DFT results

## Ca3AlAs3 in Pnma, orthorhombic, light: lamp, lifetime: 1, gap: HSE06, bands: semilocal, shift: 0.4
a photovoltaic cell's simulation (drift-diffusion from r²SCAN and HSE06, with an input set by hand) results
remark: with an input set by hand
power conversion efficiency under lamp illumination: 11.2 %
open-circuit voltage (VOC) under the lamp: 0.68 V
Jsc/Pin under the lamp: 239 mA/W
PV cell fill factor in lamplight: 69 %